Computed values

Formula & Symmetry & Case & Functional & Remark & Result & experiment \\
\hline
ordered Ba$_{0.8}$Sr$_{0.2}$Ag & #123 & - & r2SCAN & - & colour CIELAB (L*) 66; colour CIELAB (a*) -3; colour CIELAB (b*) -16; colour CIELAB (C*) 16 & - \\
Cu$_2$ZrP$_2$ & #164 & - & r2SCAN+SOC & The undoped crystal's own electrons and holes change the coefficient by 10 μV/K or more up to 10²¹ per cm³ at 300 K, up to 10²¹ at 600 K and up to 10²¹ at 900 K, and the second set's often at heavier doping and lower temperature too. Those values, of which some even have their sign reversed, hang on the overlap, and on giving electrons and holes the same relaxation time. r2SCAN can close a real gap. HSE06 gives these bands no gap & undoped Seebeck coefficient (a, 300 K) 4 μV/K; undoped Seebeck coefficient (a, 600 K) 8 μV/K; undoped Seebeck coefficient (a, 900 K) 12 μV/K; undoped Seebeck coefficient (c, 300 K) -10 μV/K; undoped Seebeck coefficient (c, 600 K) -17 μV/K; undoped Seebeck coefficient (c, 900 K) -22 μV/K & - \\
ordered CuGaSe$_{0.5}$S$_{1.5}$ & #5 & p-type carriers & r2SCAN+SOC & The undoped crystal's own electrons and holes change the coefficient by 10 μV/K or more up to 10¹⁸ per cm³ at 900 K, and the second set's often at heavier doping and lower temperature too. Those values hang on the gap, and on giving electrons and holes the same relaxation time. r2SCAN usually makes a gap too narrow. HSE06 gives these bands a gap of 1.93 eV & Seebeck coefficient at 600 K (doping 1e+18 per cm³) 653 μV/K; Seebeck coefficient at 600 K (doping 1e+19 per cm³) 457 μV/K; Seebeck coefficient at 600 K (doping 1e+20 per cm³) 273 μV/K; Seebeck coefficient at 600 K (doping 1e+21 per cm³) 134 μV/K & - \\
In$_3$ZnBa$_4$ & #123 & - & r2SCAN & - & reflectance (450 nm) 64 %; reflectance (550 nm) 64 %; reflectance (633 nm) 65 %; reflectance (650 nm) 64 % & - \\
Sc2OsSn & P4/mmm & - & G0W0 from r2SCAN & - & lifetime of electrons at 2 eV by G0W0 10.8 fs; inelastic mean free path of electrons at 2 eV by G0W0 3.1 nm; inelastic mean free path of electrons at 5 eV by G0W0 0.6 nm; lifetime of holes at 2 eV by G0W0 11.6 fs; inelastic mean free path of holes at 2 eV by G0W0 4.3 nm & - \\
Cr3Sb(PO4)4 & Pm & - & r2SCAN+U & - & gap slope with pressure -12.2 meV/GPa; calculated gap slope with log volume 0.76 eV; calculated least direct gap slope with log volume -0.21 eV; log moment slope with log volume 0.01; hydrostatic bulk modulus 62.1 GPa & - \\
WTiMnO$_6$ & #163 & - & r2SCAN+U & - & quadrupole coupling size (Ti) 6.80 MHz; highest NQR line (Ti) 1.46 MHz; field gradient Vzz (W) 10.8 ×10²¹ V/m²; field gradient's asymmetry (W) 0.00; field gradient Vzz (O) 2.47 ×10²¹ V/m²; field gradient's asymmetry (O) 0.80 & - \\
HgAs$_2$O$_6$ & #162 & elements: metals & r2SCAN+rVV10 & - & energy of the cheapest swap of two unlike atoms 5.98 eV & - \\
SnCe$_3$ (111) surface & #221 & - & r2SCAN & - & work function 3.15 eV & - \\
LaRh2GaP & P4/nmm & - & r2SCAN & - & unscreened plasma energy of free electrons 4.08 eV; least unscreened plasma energy over polarisations 3.75 eV; lowest plasmon 14.54 eV; sunlight absorbed by an opaque piece 45 %; daylight through a 10 nm film 34 %; width of hyperbolic range 0.00 eV & - \\
BiIn3S4 & Cc & interstitial Bi & r2SCAN+rVV10 with HSE06 band edges & further charges may be stable & unpaired electrons (charge +3) 0.00; unpaired electrons (charge +2) 1; unpaired electrons (charge +1) 0.00 & - \\
Au$_2$InSb & #166 & +1.6% uniaxial strain parallel to [1$\bar{1}$00] & PBEsol & - & lowest optical phonon at the zone centre (negative if imaginary) 77.65 cm⁻¹ & - \\
BiOCl on PtTe2 & - & - & r2SCAN+rVV10 & unreliable, as it has next to no gap & binding energy 12.4 meV/Å²; spacing 3.54 Å; interface dipole -0.0258 eV & - \\
PdCaF$_4$ & #119 & - & r2SCAN & - & energy above hull 131 meV/atom; cohesive energy 4.31 eV/atom; density 4.24 g/cm³ & PdCaF4 (KBrF4 type, I4/mcm): density 4.58 g/cm³ (X-ray) \\
In$_2$Zn$_4$Sc$_3$ & #12 & - & r2SCAN & - & electrons per atom (filled shells, In 5p) 3.2; band centre from the Fermi level (filled shells, In 5p) -2.28 eV & - \\
Al$_4$Cu$_3$PdLa$_2$ & #115 & - & r2SCAN & - & shear modulus 31.4 GPa; Young's modulus 84.4 GPa; Poisson ratio 0.34; density 5.99 g/cm³; hydrostatic bulk modulus 90.4 GPa; universal anisotropy index 0.87 & - \\
ZnNa$_2$Si$_2$S$_6$ & #9 & - & r2SCAN & - & mean electron effective mass 1.20 m_e & - \\
Sn$_2$IrNi & #58 & - & r2SCAN & - & field gradient Vzz (Ni) -6.10 ×10²¹ V/m²; field gradient's asymmetry (Ni) 0.10; quadrupole coupling size (Ni) 23.9 MHz; highest NQR line (Ni) 12.0 MHz; field gradient Vzz (Sn) 15.6 ×10²¹ V/m²; field gradient's asymmetry (Sn) 0.45 & - \\
junction between Ga$_{0.25}$In$_{0.75}$Sb and Al$_{0.125}$In$_{0.875}$Sb (substrate: InSb(001)) & - & - & HSE06+SOC & a layer has next to no gap & electron barrier from the first layer into the second 0.230 eV; hole barrier from the first layer into the second 0.090 eV; calculated first layer's gap -0.086 eV; calculated second layer's gap 0.234 eV & - \\
ordered Sr$_{0.5}$Ca$_{0.5}$O & #166 & -1% biaxial strain parallel to (0001) & r2SCAN & - & hole mass (harmonic mean over directions) 0.876 m_e; energy relative to the unstrained cell 2.274 meV/atom; mean in-plane stress, positive in tension -2.176 GPa & - \\
Sn$_3$NiSr & #65 & - & r2SCAN & - & quadrupole coupling size (Ni) 14.7 MHz; highest NQR line (Ni) 7.44 MHz & - \\
Pb3SiO6 & R-3 & - & PBEsol & doubtful & hole mass (harmonic mean over directions) 0.728 m_e & - \\
RbFr$_2$H$_3$ & #139 & - & r2SCAN+rVV10 & - & field gradient Vzz (Fr) 2.41 ×10²¹ V/m²; field gradient's asymmetry (Fr) 0.00; field gradient Vzz (Rb) -2.14 ×10²¹ V/m²; field gradient's asymmetry (Rb) 0.00; quadrupole coupling size (Rb) 6.91 MHz; highest NQR line (Rb) 3.46 MHz & - \\
Cs2La2PaSe6 & C2/m & - & r2SCAN+rVV10 & - & rms displacement at 298 K (Pa, a) 0.092 Å; rms displacement at 298 K (Pa, b) 0.088 Å; rms displacement at 298 K (Pa, c) 0.115 Å; rms displacement at 298 K (Se, a) 0.113 Å; rms displacement at 298 K (Se, b) 0.112 Å; rms displacement at 298 K (Se, c) 0.119 Å & - \\